{"formula": "Zr2InC", "sg": "R3m", "xc": "PET-OMAD-S (machine-learned potential)", "volume of the conventional unit cell (hexagonal axes) [Å³]": 214.6, "number of atoms in the cell": 12, "volume per atom [Å³]": 17.88}
{"formula": "Cs4Hg2PbSn", "sg": "Amm2", "xc": "r²SCAN", "volume of the conventional unit cell (Z = 2) [Å³]": 757.4}
{"formula": "magnesium hexafluorogermanate", "sg": "R-3", "xc": "r²SCAN", "volume of the conventional unit cell (hexagonal axes, Z = 3) [Å³]": 285.1}
{"formula": "In5GaSe6", "sg": "Cm", "xc": "PBE+D3(BJ)", "volume of the conventional unit cell [Å³]": 684.1, "number of formula units Z": 2}
{"formula": "Y3ZrO6", "sg": "R-3", "xc": "r²SCAN", "volume of the conventional unit cell (hexagonal axes) [Å³]": 868.8, "number of formula units Z": 6, "volume per atom [Å³]": 14.48}
{"formula": "TaRhGe", "sg": "Pnma", "xc": "r²SCAN", "volume of the conventional unit cell [Å³]": 182.8, "number of formula units Z": 4}
{"formula": "BaRuSnP", "sg": "P4/nmm", "xc": "r²SCAN+rVV10", "volume of the conventional unit cell (8 atoms) [Å³]": 201.3}
{"formula": "ScAgP2Se6", "sg": "P-31c", "xc": "r²SCAN+D3(BJ)", "volume of the conventional unit cell (20 atoms) [Å³]": 483.5}